Computed values

1. orthorhombic Sc₅Si₂Te₂ (space group Cmce, orthorhombic): r²SCAN (remark: metallic, and in good metals electrons carry most of the heat) bulk-to-shear modulus ratio 1.58, speed of sound (longitudinal) 5.50 km/s, transverse sound velocity 3.22 km/s, average sound velocity 3.57 km/s, Debye temperature 383 K, theoretical minimum κL 0.86 W/mK
2. 2H-Ag, substitutional tin, 1 in 36: GGA-PBEsol (remark: doubtful) ΔE_sub -0.6 eV
3. UO2Cl2 (space group Pnma), F on O's site, site 4c at 0.3 0.25 0.94: r2SCAN with HSE06 band edges (remark: further charges may be stable) (+/0) charge transition level above the VBM 1.33 eV, (+/0) charge transition level below the CBM 2.10 eV
4. non-crystalline SiN₁.₃₃₃, bromine at the nitrogen position, mean over sites: HSE (remark: this method failed its lab check in oxides; a learned potential made the glass) (0/−) charge transition level above the VBM 2.93 eV, (0/−) charge transition level below the CBM 1.28 eV, (2+/0) charge transition level above the VBM 2.02 eV, (2+/0) charge transition level below the CBM 2.19 eV
5. rhombohedral magnesium scandium niobium oxide (Mg₂ScNbO₆) (space group R3, rhombohedral): r²SCAN powder SHG coefficient 4.66 pm/V, d_max for E(2ω) ∥ E(ω) 9.92 pm/V, nonlinear optical Miller delta δM 0.143 pm/V
6. anti-La2O3-type Mg₃Sb₂, magnesium self-interstitial: r2SCAN+rVV10 with HSE06 band edges (remark: further charges may be stable) (2+/+) charge transition level above the VBM 0.60 eV, (2+/+) charge transition level below the CBM 0.02 eV, (+/0) charge transition level above the VBM 0.62 eV, (+/0) charge transition level below the CBM 0.00 eV
7. o'-P2O5 (space group Pnma): r2SCAN+rVV10 mass-specific isochoric heat capacity at 298 K 0.727 J/g·K
8. Ni3Cu2 (space group R-3m): r²SCAN first-neighbor distance r(Ni–Ni) 2.44 Å, first-neighbor distance r(Cu–Cu) 2.48 Å
9. trigonal cesium actinium bismuth oxide (Cs₃AcBi₂O₆) (space group P3̄m1, trigonal): r2SCAN+rVV10 hull distance 0.0 meV atom⁻¹, cohesive energy 4.37 eV atom⁻¹, ρ 6.52 g/cm3, formation energy per atom including spin-orbit coupling -1.954 eV atom⁻¹
10. L10 TaIr: GGA-PBEsol (remark: without LO-TO splitting) maximum zone-center phonon frequency (no LO-TO splitting) 179 cm⁻¹
11. monoclinic MnSc₂Se₂S₂ (space group Cm, monoclinic): r2SCAN and PBEsol+U elastic stiffness constant C11 93.1 GPa, elastic stiffness constant C12 27.7 GPa, elastic stiffness constant C13 46.1 GPa, elastic stiffness constant C22 126 GPa, elastic stiffness constant C23 40.3 GPa, elastic stiffness constant C33 108 GPa
12. tetragonal La-Rh-Ga compound La₄Rh₃Ga₁₆ (space group P4/mmm, tetragonal): r²SCAN reflectance at 450 nm 57 %, reflectance at 550 nm 61 %, reflectance at 633 nm 59 %, reflectance at 650 nm 59 %